DFT results

orthorhombic NaCuTiS₃ [Pnma, #62], aluminum substituting for titanium (AlTi), under the most favorable growth conditions for the defect
functional: r²SCAN with HSE06 band edges
remark: further charges may be stable
formation energy with Fermi level at valence band top (charge 0): 0.64 eV
formation energy with Fermi level at valence band top (charge -1): 1.15 eV

2H-SiC [P6₃mc, #186], aluminum substituting for carbon (AlC), under the most favorable growth conditions for the defect
functional: r²SCAN with HSE06 band edges
formation energy with Fermi level at valence band top (charge +3): 4.61 eV
formation energy with Fermi level at valence band top (charge +2): 5.13 eV
formation energy with Fermi level at valence band top (charge +1): 6.02 eV

orthorhombic MgSiN₂ [Pna2₁, #33], native silicon interstitial (Siᵢ), under the most favorable growth conditions for the defect
functional: r²SCAN with HSE06 band edges
formation energy with Fermi level at valence band top (charge +3): 0.24 eV
formation energy with Fermi level at valence band top (charge +2): 1.78 eV
formation energy with Fermi level at valence band top (charge +1): 5.03 eV
formation energy with Fermi level at valence band top (charge 0): 8.44 eV
formation energy with Fermi level at valence band top (charge -1): 12.36 eV

monoclinic Rb₂TbScTe₄ [P2/m, #10], rubidium antisite on the terbium site (RbTb), under the most favorable growth conditions for the defect
functional: r²SCAN+rVV10 with HSE06 band edges
remark: further charges may be stable
formation energy with Fermi level at valence band top (charge -1): 2.59 eV
formation energy with Fermi level at valence band top (charge -2): 2.90 eV

trigonal Sc₄In₂O₉ [P-3c1, #165], vacant oxygen site (VO), Wyckoff 6f, x = 0.31, y = 0, z = 0.25, most favourable chemical potentials for this defect
functional: r²SCAN with HSE06 band edges
formation energy with Fermi level at valence band top (charge +2): -3.64 eV
formation energy with Fermi level at valence band top (charge +1): -0.57 eV
formation energy with Fermi level at valence band top (charge 0): 2.80 eV
formation energy with Fermi level at valence band top (charge -1): 7.76 eV
formation energy with Fermi level at valence band top (charge -2): 12.75 eV

orthorhombic RbCdCl₃ [Pnma, #62], thulium substituting for cadmium (TmCd), under the most favorable growth conditions for the defect
functional: r²SCAN+rVV10 with HSE06 band edges
remark: further charges may be stable
formation energy with Fermi level at valence band top (charge +1): -3.04 eV
formation energy with Fermi level at valence band top (charge 0): 0.95 eV
formation energy with Fermi level at valence band top (charge -1): 6.32 eV

monoclinic Cu₂Al₂TeS₃ [C2, #5], fluorine substituting for sulfur (FS), Wyckoff 4c, x = 0.25, y = 0.28, z = 0.74, in the chemical potential limit that most favors the defect
functional: r²SCAN with HSE06 band edges
formation energy with Fermi level at valence band top (charge +1): 0.55 eV
formation energy with Fermi level at valence band top (charge 0): 2.48 eV
formation energy with Fermi level at valence band top (charge -1): 4.20 eV

hexagonal MgCN₂ [P6₃/mmc, #194], copper substituting for magnesium (CuMg), under the most favorable growth conditions for the defect
functional: r²SCAN with HSE06 band edges
formation energy with Fermi level at valence band top (charge +1): 2.84 eV
formation energy with Fermi level at valence band top (charge 0): 3.60 eV
formation energy with Fermi level at valence band top (charge -1): 5.86 eV

hexagonal AcCl₃ [P6₃/m, #176], dysprosium substituting for actinium (DyAc), under the most favorable growth conditions for the defect
functional: r²SCAN+rVV10 with HSE06 band edges
formation energy with Fermi level at valence band top (charge -2): 13.67 eV

Mg2HgSe3 [Cc], Mn on Mg's site, site 4a at 0 0.08 0, in the growth that favours it most
functional: r²SCAN+rVV10 with HSE06 band edges
formation energy with Fermi level at valence band top (charge 0): -0.07 eV

orthorhombic Ba₂MgBiSb [Cmc2₁, #36], aluminum substituting for magnesium (AlMg), under the most favorable growth conditions for the defect
functional: r²SCAN+rVV10 with HSE06 band edges
formation energy with Fermi level at valence band top (charge +1): -0.27 eV
formation energy with Fermi level at valence band top (charge 0): 0.91 eV
formation energy with Fermi level at valence band top (charge -1): 2.27 eV

tetragonal AgGaS₂, vacant silver site (VAg), under the most favorable growth conditions for the defect
functional: r²SCAN with HSE06 band edges
formation energy with Fermi level at valence band top (charge +1): 1.45 eV
formation energy with Fermi level at valence band top (charge 0): 1.03 eV
formation energy with Fermi level at valence band top (charge -1): 1.14 eV

post-perovskite MgGeO₃, lithium substituting for magnesium (LiMg), under the most favorable growth conditions for the defect
functional: r²SCAN with HSE06 band edges
remark: further charges may be stable
formation energy with Fermi level at valence band top (charge 0): 1.02 eV
formation energy with Fermi level at valence band top (charge -1): 2.36 eV

orthorhombic Zn₂TaN₃ [Cmc2₁, #36], lithium substituting for zinc (LiZn), atomic chemical potentials pinned by the products of host decomposition
functional: r²SCAN with HSE06 band edges
remark: further charges may be stable
formation energy with Fermi level at valence band top (charge +1): 3.24 eV
formation energy with Fermi level at valence band top (charge 0): 2.66 eV
formation energy with Fermi level at valence band top (charge -1): 3.02 eV

monoclinic Ca₂HfZrO₆ [P2₁/c, #14], lanthanum substituting for calcium (LaCa), under the most favorable growth conditions for the defect
functional: r²SCAN with HSE06 band edges
remark: further charges may be stable
formation energy with Fermi level at valence band top (charge +1): -4.57 eV
formation energy with Fermi level at valence band top (charge -1): 6.75 eV

cubic CaSc₂O₄ [Fd-3m, #227], native oxygen interstitial (Oᵢ), under the most favorable growth conditions for the defect
functional: r²SCAN with HSE06 band edges
remark: further charges may be stable
formation energy with Fermi level at valence band top (charge 0): 1.90 eV
formation energy with Fermi level at valence band top (charge -2): 7.44 eV

γ-Ba₄Ta₂O₉ [P6₃/m, #176], potassium substituting for barium (KBa), 4f position, fractional coordinates 1/3, 2/3, 0.13, growth conditions that best promote this defect
functional: r²SCAN with HSE06 band edges
remark: further charges may be stable
formation energy with Fermi level at valence band top (charge +1): 0.26 eV
formation energy with Fermi level at valence band top (charge 0): 1.32 eV
formation energy with Fermi level at valence band top (charge -1): 2.34 eV

monoclinic As₂Se₃, selenium antisite on the arsenic site (SeAs), site 4e, (x, y, z) = (0.37, 0.2, 0.76), μ limit with the lowest defect E_form
functional: r²SCAN+rVV10 with HSE06 band edges
formation energy with Fermi level at valence band top (charge +1): 0.04 eV
formation energy with Fermi level at valence band top (charge 0): 0.85 eV
formation energy with Fermi level at valence band top (charge -1): 1.80 eV

rhombohedral BaTiF₆ [R-3m, #166], tantalum substituting for titanium (TaTi), under the most favorable growth conditions for the defect
functional: r²SCAN with HSE06 band edges
remark: further charges may be stable; Its formation energy is below zero at every Fermi level, so either the crystal takes up this defect in bulk, or a competing phase that would limit it isn't listed
formation energy with Fermi level at valence band top (charge +1): -5.26 eV

hexagonal BaSnSi₃O₉ [P-6c2, #188], vacant oxygen site (VO), Wyckoff site 6k, x = 0.42, y = 0.28, z = 0.25, growth conditions minimizing the defect formation energy
functional: r²SCAN with HSE06 band edges
remark: further charges may be stable
formation energy with Fermi level at valence band top (charge +2): -2.23 eV
formation energy with Fermi level at valence band top (charge +1): 0.54 eV
formation energy with Fermi level at valence band top (charge 0): 2.91 eV

monoclinic BiSe₂ [C2/m, #12], hydrogen at an interstitial site (Hᵢ), under the most favorable growth conditions for the defect
functional: r²SCAN+rVV10 with HSE06 band edges
formation energy with Fermi level at valence band top (charge +1): 0.64 eV
formation energy with Fermi level at valence band top (charge -1): 1.78 eV

half-Heusler YNiSb, selenium substituting for antimony (SeSb), under the most favorable growth conditions for the defect
functional: r²SCAN with HSE06 band edges
formation energy with Fermi level at valence band top (charge +1): 1.14 eV
formation energy with Fermi level at valence band top (charge 0): 1.56 eV

Cu2HgIn2S5 [Cm], F on S's site, site 2a at 0.29 0 0.53, in the growth that favours it most
functional: r²SCAN with HSE06 band edges
formation energy with Fermi level at valence band top (charge +1): 0.70 eV
formation energy with Fermi level at valence band top (charge 0): 1.44 eV
formation energy with Fermi level at valence band top (charge -1): 2.42 eV

rhombohedral K₂Zr(BO₃)₂ [R-3m, #166], vacant zirconium site (VZr), under the most favorable growth conditions for the defect
functional: r²SCAN with HSE06 band edges
formation energy with Fermi level at valence band top (charge -2): 10.35 eV
formation energy with Fermi level at valence band top (charge -3): 12.23 eV
formation energy with Fermi level at valence band top (charge -4): 15.16 eV